Calculations on ordered CuS0.8Te0.2 [R3m, #160] with MACE-MPA-0 (machine-learned potential) yield a softest optical mode frequency at q = 0 (negative if unstable) of 31.76 cm⁻¹.

Calculations on In2S3 [R-3c] (-0.5% biaxial strain in the (10-10) plane) with PET-MAD-S 1.6+D3(BJ) (machine-learned potential) yield a softest optical mode frequency at q = 0 (negative if unstable) of 65.09 cm⁻¹.

With HISS, we obtain for SrGa2Se2Te2 [Cccm, #66] a softest optical mode frequency at q = 0 (negative if unstable) of 36.25 cm⁻¹.

Calculations on A15 Ti3Ir [Pm-3n, #223] with HSE06 hybrid DFT yield a softest optical mode frequency at q = 0 (negative if unstable) of 69.51 cm⁻¹.

With r2SCAN+rVV10, we obtain for Hf3Pt2SSe9 [P3m1] (-0.5% uniaxial strain along [1-100]) a softest optical mode frequency at q = 0 (negative if unstable) of 12.56 cm⁻¹.

With DFT (PBEsol), we obtain for Pb2InO3F [P4/nmm, #129] a softest optical mode frequency at q = 0 (negative if unstable) of -141.1 cm⁻¹, a mean clamped-ion dielectric constant of 6.012 and a mean long-wavelength refractive index of 2.452.

With r2SCAN meta-GGA, we obtain for Rb2NaAgTiSe4 [C222, #21] a softest optical mode frequency at q = 0 (negative if unstable) of 13.39 cm⁻¹, a mean clamped-ion dielectric constant of 4.150 and a mean long-wavelength refractive index of 2.037.

With r2SCAN meta-GGA, we obtain for LiTiRhPb [F-43m, #216] (+0.5% [001] uniaxial strain) a softest optical mode frequency at q = 0 (negative if unstable) of 160.9 cm⁻¹, a mean clamped-ion dielectric constant of 21.22 and a mean long-wavelength refractive index of 4.606.

With DFT (PBEsol), we obtain for Rh3Ir [Pm-3m, #221] a softest optical mode frequency at q = 0 (negative if unstable) of 162.3 cm⁻¹.

Calculations on ordered Cd0.125Hg0.125Zn0.75Te [P3m1, #156] with PET-MAD-S 1.6 (machine-learned potential) yield a softest optical mode frequency at q = 0 (negative if unstable) of 16.90 cm⁻¹, a mean phonon thermal conductivity κ_ph at a temperature of 300 K of 3.745 W/(m·K), a lattice thermal conductivity perpendicular to the c axis at 300 K of 4.660 W/(m·K), a lattice thermal conductivity in the c direction at 300 K of 1.916 W/(m·K) and a Tr(κ_L)/3 at 300 K with zero isotopic mass variance of 3.870 W/(m·K).

With DFT (PBEsol), we obtain for Au2AsPO8 [C2, #5] (+3.6% [010] uniaxial strain) a softest optical mode frequency at q = 0 (negative if unstable) of 87.92 cm⁻¹, a mean clamped-ion dielectric constant of 4.120 and a mean long-wavelength refractive index of 2.030.

With HSE06 hybrid DFT, we obtain for W5Au [Cmmm] (on the lattice of Ta5Au) a softest optical mode frequency at q = 0 (negative if unstable) of -29.05 cm⁻¹.

With PBEsol+D3(BJ)-ATM, we obtain for RbK2P [Fm-3m] a softest optical mode frequency at q = 0 (negative if unstable) of 84.46 cm⁻¹, a mean clamped-ion dielectric constant of 6.138, a mean long-wavelength refractive index of 2.478 and a birefringence (n_e − n_o) of 0.000.

With HSE06 hybrid DFT, we obtain for K3Cu3P2 [R-3m, #166] (external pressure of 2 GPa) a softest optical mode frequency at q = 0 (negative if unstable) of 90.56 cm⁻¹.

With PET-OMat-S (machine-learned potential), we obtain for Cr7Ge [Pm-3] (+0.5% biaxial strain in the (001) plane) a softest optical mode frequency at q = 0 (negative if unstable) of 149.3 cm⁻¹.

Calculations on InTaO4 [C2/m] with r2SCAN meta-GGA yield a softest optical mode frequency at q = 0 (negative if unstable) of 31.31 cm⁻¹, a mean clamped-ion dielectric constant of 3.766 and a mean long-wavelength refractive index of 1.941.

With r2SCAN meta-GGA, we obtain for Ba2Hg3Ga [Pmm2, #25] (fixed Ba2Ag3Ga cell) a softest optical mode frequency at q = 0 (negative if unstable) of 44.47 cm⁻¹.

Calculations on D022 TaPd3 (+2.4% [100] uniaxial strain) with r2SCAN meta-GGA yield a softest optical mode frequency at q = 0 (negative if unstable) of 118.1 cm⁻¹.

Calculations on ordered BiSeI0.75Cl0.25 [Cm, #8] with r2SCAN+D3(BJ) yield a softest optical mode frequency at q = 0 (negative if unstable) of 15.94 cm⁻¹.

With DFT (PBEsol), we obtain for Cu2Te2S [C2/m, #12] a softest optical mode frequency at q = 0 (negative if unstable) of 36.19 cm⁻¹.

With HSE06 hybrid DFT, we obtain for LaMn2Si2 [I4/mmm, #139] (remark: doubtful) a softest optical mode frequency at q = 0 (negative if unstable) of 137.4 cm⁻¹.

With r2SCAN meta-GGA, we obtain for ordered In0.5Ga0.25Al0.25As [P-4m2, #115] (fixed In2GaAlSb4 cell) a softest optical mode frequency at q = 0 (negative if unstable) of 49.75 cm⁻¹.

Calculations on FeSi-type RuGe with DFT (PBEsol) yield a softest optical mode frequency at q = 0 (negative if unstable) of 118.1 cm⁻¹.

With PET-OMAD-S (machine-learned potential), we obtain for BaAg3Sb2 [C2/m] a softest optical mode frequency at q = 0 (negative if unstable) of 22.54 cm⁻¹.